compound  space group  functional  ω_upper/ω_lower of the lowest phonon gap (r2SCAN, 1 if none)  zero-point energy (r2SCAN) [meV atom⁻¹]  S_vib(298 K, r2SCAN) [J/(mol K)]
Mo3Co2BeC  Fd-3m  r2SCAN, harmonic  1.03  54.8  158.9